With DFT (PBE), we obtain for Li3AgS2 (space group R-3c) a total magnetic moment of 0.00 μB/formula unit. With r²SCAN+rVV10, we obtain for CsCeTiS4 (space group P21/m) a net moment of 1.00 μB/formula unit. With r²SCANh, we obtain for CrOsO4 (space group P21/c) a net moment per formula unit of 0.00 μB. With r²SCAN+rVV10, we obtain for RbAgPuS<sub>3</sub> (space group No. 63) a total spin moment of 0.00 μB/formula unit. With DFT (r2SCAN), we obtain for FeCN<sub>2</sub> (iron cyanamide) (space group No. 194) (remark: not the ground state) a magnetic moment per formula unit of 4.0 μB. With rVV10, we obtain for RuI3 (space group P-31m) (remark: another spin order may be lower) a total spin moment of 0.80 μB per formula unit. With r²SCAN+rVV10, we obtain for HgCd<sub>2</sub>F<sub>6</sub> (space group No. 164) a net moment of 0.00 μB/formula unit. With DFT-LDA, we obtain for NbFeNi<sub>2</sub> (space group No. 123) a total magnetic moment of 0.39 μB per formula unit. Calculations on Zr<sub>5</sub>FeAu<sub>2</sub> (space group No. 140) with DFT (r2SCAN) yield a net magnetic moment of 0.00 μB/formula unit. With DFT (PBEsol), we obtain for FeCo2Ni4Au (space group Pmm2) (remark: another spin order may be lower) a magnetic moment of 8.16 μB per formula unit. Calculations on Ti<sub>2</sub>CoPd<sub>5</sub> (space group No. 139) with DFT (r2SCAN) yield a net moment per formula unit of 0.62 μB. Calculations on ScCrGe<sub>2</sub> (space group No. 55) with DFT (r2SCAN) yield a magnetic moment per formula unit of 0.00 μB.